DFT results

B4P3N [Imm2, orthorhombic]
functional: rev-vdW-DF2
unit-cell volume (16 atoms): 229.8 Å³
volume per atom: 14.36 Å³

In3GaS4 [I-42m, tetragonal]
functional: r²SCAN
unit-cell volume: 392.8 Å³
number of formula units Z: 2
volume per atom: 24.55 Å³

MgHfTi2 [P-3m1]
functional: r²SCAN
unit-cell volume (Z = 2): 157.8 Å³

Rb4Br3F [Pm-3m, cubic]
functional: PBE
unit-cell volume (8 atoms): 317.7 Å³
volume per atom: 39.71 Å³

MgTaRh2 [P4/mmm, tetragonal]
functional: r²SCAN
unit-cell volume: 62.48 Å³
number of formula units Z: 1

Na2SiO3 [Cmc21]
functional: HSE06
unit-cell volume (Z = 4): 309.7 Å³
volume per atom: 12.90 Å³

aluminum phosphide [P2/m, monoclinic]
functional: r²SCAN
unit-cell volume: 1157 Å³
number of formula units Z: 28

C4H8N2O3 [P2_1, monoclinic]
functional: HSE06+D3
unit-cell volume (34 atoms): 269.3 Å³
volume per atom: 7.920 Å³

Cs2NaZnF6 [Fm-3m, cubic]
functional: HSE06
unit-cell volume: 681.4 Å³
number of formula units Z: 4

SrCa5Se6 [P-62m, hexagonal]
functional: MACE-MPA-0 (machine-learned potential)
unit-cell volume: 331.8 Å³
number of formula units Z: 1

SrMgZnSb2O8 [P3]
functional: PBEsol
unit-cell volume: 223.5 Å³
number of atoms in the cell: 13

monoclinic iron(III) niobate [P2/c, monoclinic]
functional: r2SCAN+U
unit-cell volume (12 atoms): 131.0 Å³
volume per atom: 10.92 Å³

Ba3Ni4Pb4 [I-43m, cubic]
functional: PBE
unit-cell volume (22 atoms): 566.7 Å³
volume per atom: 25.76 Å³

Sc4GeS2 [I4_1/amd, tetragonal]
functional: r²SCAN
unit-cell volume: 552.4 Å³
number of atoms in the cell: 28

clinopyroxene zinc metasilicate
functional: r²SCAN
unit-cell volume: 443.6 Å³
number of formula units Z: 8
volume per atom: 11.09 Å³

CsKCdS2 [P3m1, trigonal]
functional: MS2
unit-cell volume (Z = 1): 162.5 Å³